Calculated properties

Ce5Sb3 in P63/mcm by r2SCAN+rVV10 → intraband plasma frequency 1.74 eV, vF,rms 2.63 ×10⁵ m/s, ρ·λ 47.6 ×10⁻¹⁶ Ω m², lowest free-carrier plasma energy 1.39 eV, maximum plasma energy ħω_p 2.29 eV, ρλ product along the best axis 31.1 ×10⁻¹⁶ Ω m²
monoclinic Ca₂Ni in C2/m by r2SCAN+rVV10 → Vzz at the Ni nucleus -1.14 ×10²¹ V/m², asymmetry parameter of the electric field gradient at Ni 0.04, magnitude of CQ(Ni) 4.46 MHz, highest pure quadrupole resonance frequency of nickel 2.23 MHz